Calculated properties

At the HSE06 level, rhombohedral thallium bismuth ditelluride (R3m, no. 160) shows a density of 7.708 g/cm³, a mean distance to the nearest neighbour of 3.202 Å, a lattice constant a of 4.483 Å, a lattice constant c of 24.83 Å and a mean distance from the Te site to its first shell of neighbours of 3.228 Å. Experimentally, TlBiTe2 (rhombohedral, R-3m) has a density of 8.06 g/cm³ (experimental density).
At the HSE06 level, orthorhombic SnSc2O5 (Cmc2_1, no. 36) shows a density of 5.085 g/cm³, a mean distance to the nearest neighbour of 2.061 Å, a lattice constant a of 14.36 Å, a lattice constant b of 5.034 Å, a lattice constant c of 5.213 Å and a mean distance from the Sn site to its 4 nearest neighbours of 2.077 Å.
According to r2SCAN+rVV10, a-Sn-Al-Zn-O (cation ratio Sn:Al:Zn = 45:35:20) (remark: a learned potential made the glass) has a density of 5.480 g/cm³, a Young's modulus of 138.269 GPa, a mean coordination of the cations of 5.172, a mean bond length of 1.974 Å and a formation energy of -2.214 eV/atom.
At the r2SCAN+U level, monoclinic Mn4CaO8 (P2_1/c, no. 14) shows a density of 4.53 g/cm³ and an energy above competing phases of -4 meV/atom.
According to r2SCAN+rVV10, a-Sn-Ge-In-Ga-O (cation ratio Sn:Ge:In:Ga = 31:28:22:19) (remark: a learned potential made the glass) has a density of 5.77 g/cm³.
According to PBEsol, triclinic ZnLi2Br2I2 (P1, no. 1) has a density of 3.895 g/cm³, a mean distance to the nearest neighbour of 2.501 Å, a lattice constant a of 5.839 Å, a lattice constant b of 5.962 Å, a lattice constant c of 7.255 Å and a mean distance from the Li site to its 4 nearest neighbours of 2.639 Å.
At the r2SCAN level, triclinic Ga2Al2CaO7 (P-1, no. 2) shows a density of 3.688 g/cm³, a mean distance to the nearest neighbour of 1.811 Å, a lattice constant a of 5.531 Å, a lattice constant b of 7.875 Å, a lattice constant c of 7.910 Å and a mean distance from Ga to its 4 nearest neighbours of 1.845 Å.
According to r2SCAN+rVV10, amorphous Al40Sn30In20Ga10 oxide (remark: a learned potential made the glass) has a density of 5.41 g/cm³.
According to PBEsol, monoclinic metallic rhodium (Cm, no. 8) has a density of 12.38 g/cm³, an energy above competing phases of 98 meV/atom and a states at Fermi level of 1.31 per eV per atom. Experimentally, Rh (fcc, Fm-3m) has a density of 12.4 g/cm³ (298 K).
At the HSEsol level, trigonal Zn14BeCa6Sb14 (P3, no. 143) (nonmagnetic calculation) shows a density of 5.50 g/cm³.
According to r2SCAN, orthorhombic Y2Sr2CP2 (Cmce, no. 64) has a density of 4.03 g/cm³, a cohesive energy of 4.82 eV/atom and a states at Fermi level of 0.043 per eV per atom.
At the r2SCAN+rVV10 level, rhombohedral SnIn4Se8 (R3m, no. 160) shows a density of 5.74 g/cm³, an energy above competing phases of 12 meV/atom and a cohesive energy of 3.33 eV/atom.
At the r2SCAN level, La2CoIn8 (P4/mmm) shows a density of 7.659 g/cm³, a mean distance to the nearest neighbour of 3.048 Å, a lattice constant a of 4.677 Å, a lattice constant c of 12.44 Å and a mean distance from the La site to its 12 nearest neighbours of 3.336 Å.
At the r2SCAN level, cubic InPtTiLi (F-43m, no. 216) shows a density of 9.45 g/cm³, an energy above competing phases of 194 meV/atom, a cohesive energy of 4.14 eV/atom and a states at Fermi level of 0.60 per eV per atom.
According to r2SCAN, orthorhombic ordered ScHf0.5Zr0.5Ti2Sb2 (Amm2, no. 38) has a density of 6.978 g/cm³, a mean distance to the nearest neighbour of 2.861 Å, a lattice constant a of 5.647 Å, a lattice constant b of 5.647 Å, a lattice constant c of 15.49 Å and a mean distance from Hf to its 5 nearest neighbours of 2.917 Å.
At the r2SCAN level, α-gallium(III) nitride shows a density of 6.09 g/cm³, an energy above competing phases of -625 meV/atom and a cohesive energy of 4.44 eV/atom. As measured, it has a density of 6.1 g/cm³ (hexagonal, 293 K) and a cohesive energy of 203 kcal/mol, or 4.4 eV per atom (heat of atomisation at 298 K).
At the r2SCAN level, rhombohedral Ta2Hf2MgC2 (R-3m, no. 166) shows a density of 11.43 g/cm³, an energy above competing phases of 80 meV/atom, a cohesive energy of 7.08 eV/atom and a states at Fermi level of 0.38 per eV per atom.
At the r2SCAN level, tetragonal Ru4NbGe3 (I4/mmm, no. 139) shows a density of 10.42 g/cm³, a mean distance to the nearest neighbour of 2.636 Å, a lattice constant a of 4.296 Å, a lattice constant c of 12.35 Å and a mean distance from the Nb site to its 8 nearest neighbours of 2.662 Å.
At the r2SCAN+rVV10 level, a-(Hf0.54Ti0.24Zr0.22)O2 (remark: a learned potential made the glass) shows a density of 7.44 g/cm³.
According to r2SCAN, rhombohedral Lu3Tm5O12 (R-3, no. 148) has a density of 9.29 g/cm³ and an energy above competing phases of 0 meV/atom.
According to r2SCAN+rVV10, a-Si33.6Al5O35N26.4 (remark: a learned potential made the glass) has a density of 2.72 g/cm³.
At the r2SCAN+rVV10 level, Ti2Nb7WSe16 (P-6m2) shows a density of 6.79 g/cm³, an energy above competing phases of 11 meV/atom, a cohesive energy of 5.28 eV/atom and a states at Fermi level of 0.23 per eV per atom.
At the r2SCAN level, orthorhombic BiAc2O2 (Cmce, no. 64) shows a density of 8.78 g/cm³, an energy above competing phases of -110 meV/atom and a cohesive energy of 5.88 eV/atom.
At the r2SCANh level, triclinic W7NbAlCa7Sr16O48 (P1, no. 1) shows a density of 5.92 g/cm³ and an energy above competing phases of 23 meV/atom.
At the r2SCAN level, orthorhombic NiBi2SrSe5 (Cmcm, no. 63) shows a density of 6.74 g/cm³, an energy above competing phases of 60 meV/atom and a cohesive energy of 3.41 eV/atom.
According to r2SCAN+rVV10, amorphous In38Sn31Zn31 oxide (remark: a learned potential made the glass) has a density of 6.560 g/cm³, a Young's modulus of 113.472 GPa, a mean coordination of the cations of 5.393, a mean bond length of 2.093 Å and a formation energy of -1.725 eV/atom.
At the r2SCAN level, orthorhombic GaSc2O4 (Immm, no. 71) shows a density of 4.30 g/cm³, an energy above competing phases of 307 meV/atom and a cohesive energy of 6.13 eV/atom.
According to r2SCAN, hexagonal ZnCu4Y (P-6m2, no. 187) has a density of 7.57 g/cm³, an energy above competing phases of 25 meV/atom, a cohesive energy of 3.75 eV/atom and a states at Fermi level of 0.56 per eV per atom.
At the r2SCAN+rVV10 level, amorphous Si38Zr36La26 oxide (remark: a learned potential made the glass) shows a density of 4.64 g/cm³.
According to rVV10, monoclinic C12F8AuN5O3 (C2, no. 5) has a density of 2.648 g/cm³, a mean distance to the nearest neighbour of 1.329 Å, a lattice constant a of 20.19 Å, a lattice constant b of 7.308 Å, a lattice constant c of 5.212 Å and a β of the conventional cell of 94.56 °.
According to r2SCAN, AuInSe2 (I-42m) has a density of 6.74 g/cm³, an energy above competing phases of -9 meV/atom and a cohesive energy of 3.19 eV/atom.
At the r2SCAN level, AlB2-type Ni2Th shows a density of 10.68 g/cm³, an energy above competing phases of 36 meV/atom, a cohesive energy of 5.45 eV/atom and a states at Fermi level of 1.08 per eV per atom.